Calculated properties

Task: estimate the r²SCAN shifted to the HSE06 gap result for Na2Ca4ZrNbSi4O17F (P21).
Answer: refractive index (589 nm, nearly ⊥ ab plane) 1.73, n(589 nm) at 3° from the a axis 1.74 and refractive index n along [010] at λ = 589 nm 1.75

Q: What does DFT-r2SCAN give for Mo3Co3C (Fd-3m)?
A: The G-modulus is 102 GPa, the Young's modulus of elasticity is 269 GPa, the Poisson ratio is 0.32, the density is 9.38 g/cc, the bulk modulus is 246 GPa and the universal anisotropy index A^U is 0.14.